CuBeGaSe3 (Cm); DFT-r2SCAN; longitudinal e_max 0.21 C/m2; maximum longitudinal piezoelectric coefficient d33* 1.9 pC/N; highest shear-mode piezoelectric charge coefficient 3.7 pC/N; absolute value of the hydrostatic piezoelectric charge coefficient 0.8 pC/N; maximum longitudinal piezoelectric voltage coefficient 20.9 mV m/N; max. coupling kt² 0.3 %
orthorhombic AlNi₂YSr₂O₇ (Ima2); r²SCAN+U and HSE06; longitudinal e_max 0.50 C/m2; maximum longitudinal piezoelectric coefficient d33* 2.3 pC/N; highest shear-mode piezoelectric charge coefficient 4.1 pC/N; absolute value of the hydrostatic piezoelectric charge coefficient 0.4 pC/N; maximum longitudinal piezoelectric voltage coefficient 15.3 mV m/N; max. coupling kt² 0.6 %
Cu3VSeS3 (R3m); DFT-r2SCAN; longitudinal e_max 0.13 C/m2; maximum longitudinal piezoelectric coefficient d33* 3.0 pC/N; highest shear-mode piezoelectric charge coefficient 5.3 pC/N; absolute value of the hydrostatic piezoelectric charge coefficient 0.3 pC/N; maximum longitudinal piezoelectric voltage coefficient 45.7 mV m/N; max. coupling kt² 0.4 %
trigonal Mg₃Si₂O₉H₄ (P31m); r²SCAN+rVV10 and r²SCAN; longitudinal e_max 0.53 C/m2; maximum longitudinal piezoelectric coefficient d33* 5.7 pC/N; highest shear-mode piezoelectric charge coefficient 4.9 pC/N; absolute value of the hydrostatic piezoelectric charge coefficient 6.4 pC/N; maximum longitudinal piezoelectric voltage coefficient 146 mV m/N; max. coupling kt² 8.0 %
Sr3LaMnCrO8 (Amm2); r²SCAN+U and HSE06; longitudinal e_max 0.38 C/m2; maximum longitudinal piezoelectric coefficient d33* 1.7 pC/N; highest shear-mode piezoelectric charge coefficient 2.7 pC/N; absolute value of the hydrostatic piezoelectric charge coefficient 0.6 pC/N; maximum longitudinal piezoelectric voltage coefficient 12.9 mV m/N; max. coupling kt² 0.4 %
cubic Al₂RuTi (F4̄3m); DFT-r2SCAN; longitudinal e_max 0.38 C/m2; maximum longitudinal piezoelectric coefficient d33* 1.5 pC/N; highest shear-mode piezoelectric charge coefficient 2.6 pC/N; absolute value of the hydrostatic piezoelectric charge coefficient 0.0 pC/N; maximum longitudinal piezoelectric voltage coefficient 3.1 mV m/N; max. coupling kt² 0.1 %
K2HAsO4·6H2O (Cc); DFT-r2SCAN; longitudinal e_max 0.20 C/m2; absolute value of the hydrostatic piezoelectric charge coefficient 2.7 pC/N; maximum effective transverse piezoelectric coefficient e31,f 0.20 C/m2; largest energy harvesting figure of merit e31,f²/ε 0.8 GPa
orthorhombic C₂H₆KN₄O₄P (Fdd2); r²SCAN+rVV10 and r²SCAN; longitudinal e_max 0.11 C/m2; maximum longitudinal piezoelectric coefficient d33* 4.4 pC/N; highest shear-mode piezoelectric charge coefficient 6.5 pC/N; absolute value of the hydrostatic piezoelectric charge coefficient 2.0 pC/N; maximum longitudinal piezoelectric voltage coefficient 104 mV m/N; max. coupling kt² 0.6 %
Hf2Ni2AlSb (I-42d); DFT-r2SCAN; longitudinal e_max 0.26 C/m2; maximum longitudinal piezoelectric coefficient d33* 1.6 pC/N; highest shear-mode piezoelectric charge coefficient 2.9 pC/N; absolute value of the hydrostatic piezoelectric charge coefficient 0.0 pC/N; maximum longitudinal piezoelectric voltage coefficient 7.3 mV m/N; max. coupling kt² 0.1 %
tetragonal PtZnTeO₆ (P4₂nm); DFT-r2SCAN; longitudinal e_max 0.16 C/m2; maximum longitudinal piezoelectric coefficient d33* 0.9 pC/N; highest shear-mode piezoelectric charge coefficient 2.3 pC/N; absolute value of the hydrostatic piezoelectric charge coefficient 0.0 pC/N; maximum longitudinal piezoelectric voltage coefficient 8.3 mV m/N; max. coupling kt² 0.1 %
tetragonal HgMgSe₂ (I4̄2d); r²SCAN+rVV10 and r²SCAN; longitudinal e_max 0.33 C/m2; maximum longitudinal piezoelectric coefficient d33* 7.6 pC/N; highest shear-mode piezoelectric charge coefficient 13.3 pC/N; absolute value of the hydrostatic piezoelectric charge coefficient 0.0 pC/N; maximum longitudinal piezoelectric voltage coefficient 65.4 mV m/N; max. coupling kt² 1.2 %